Compound & Symmetry & Functional & V/N [Å3/atom] \\
\hline
orthorhombic EuIr$_{2}$Ge$_{2}$ & Fmmm & GGA-PBEsol & 17.9 \\